DFT results

silver hafnium iridium oxide (Ag₂HfIrO₅) [#4]
functional: r2SCAN
mean atomic volume: 12.8 Å^3/atom

IrK₂Cl₂Br₄ [#139]
functional: PBEsol
mean atomic volume: 27.8 Å^3/atom